According to MACE-MPA-0 (machine-learned potential), Sn3C2Si (P3m1) has a cell volume V of 114.1 Å³ and a number of atoms in the cell of 6. According to DFT (r2SCAN), SrRhF6 (R-3m) has a volume of the conventional unit cell (hexagonal axes, 24 atoms) of 315.1 Å³. According to DFT (r2SCAN), NiSn2U2Zn (P-6m2) (remark: doubtful) has a cell volume V of 121.5 Å³ and a number of atoms in the cell of 6. At the r2SCAN+rVV10 level, SSn3Te2 (Cm) shows a volume of the unit cell of 354.0 Å³ and a number of atoms in the cell of 12. At the DFT (r2SCAN) level, CoPt4 (I4/m) shows a conventional cell volume (10 atoms) of 146.7 Å³ and a volume per atom of 14.67 Å³. According to MS1, Cl6Cs2LiSb (Fm-3m) has a unit-cell volume of 1198 Å³, a number of atoms in the cell of 40 and a volume per atom of 29.94 Å³. According to DFT (r2SCAN), Al3Ga2Ti3 (Pmmm) has a cell volume of 124.5 Å³, a number of formula units Z of 1 and a volume per atom of 15.56 Å³. At the OFR2 level, Co7Sn (Fm-3m) shows a unit cell volume (32 atoms) of 369.2 Å³ and a volume per atom of 11.54 Å³. At the DFT (r2SCAN) level, Sn2Ge2Te5Se3 (P1) (remark: doubtful: it relaxed to a cell whose proportions differ from the given one's by over 8%) shows a cell volume V of 414.3 Å³ and a number of atoms in the cell of 12. According to DFT (LDA), Br2CsHPb (P4/mmm) has a unit-cell volume (Z = 1) of 152.7 Å³ and a volume per atom of 30.55 Å³. At the SG4 level, AsBi3In4 (P-43m) shows a conventional cell volume (Z = 1) of 281.9 Å³. According to DFT (LDA), BiCsInLi (R3m) has a cell volume (hexagonal axes, 12 atoms) of 411.2 Å³. According to DFT-PBEsol, Lu2SSe2 (Immm) has a unit cell volume (Z = 2) of 250.5 Å³ and a volume per atom of 25.05 Å³. According to r2SCAN+rVV10, β-O5PV has a unit-cell volume of 323.4 Å³ and a number of formula units Z of 4. At the DFT (r2SCAN) level, Ru2TiY (P4/mmm) shows a cell volume V (Z = 1) of 67.37 Å³. According to r2SCAN+D3, rocksalt EuTe (Fm-3m) has a volume of the unit cell (8 atoms) of 275.9 Å³. According to r2SCAN+D3(BJ), AgC2N3 (Cmcm) (remark: doubtful: two programs disagree under rev-vdW-DF2) has a unit cell volume (Z = 4) of 323.1 Å³. At the vdW-DF2 level, Hf3Rh2Ti (P4/mmm) shows a unit cell volume of 114.9 Å³ and a number of formula units Z of 1. At the DFT-PBEsol level, ScPb2PS6 (Fm-3m) shows a cell volume V (Z = 4) of 819.1 Å³ and a volume per atom of 20.48 Å³. At the DFT-PBEsol level, SrPt2SiAl (I-4m2) shows a cell volume V (10 atoms) of 189.6 Å³. At the PET-OMAD-S (machine-learned potential) level, InGeSbTe4 (I-4m2) shows a unit cell volume of 418.1 Å³, a number of formula units Z of 2 and a volume per atom of 29.86 Å³. According to GAM, MoO6Y3 (R-3) has a unit cell volume (hexagonal axes) of 875.8 Å³ and a number of atoms in the cell of 60. At the r2SCAN+rVV10 level, Bi4MnS7 (P-3m1) shows a cell volume V of 295.7 Å³ and a number of atoms in the cell of 12. At the hybrid DFT (HSE06) level, BiMgPb2Sb (Cmc2_1) shows a unit cell volume (Z = 4) of 639.4 Å³.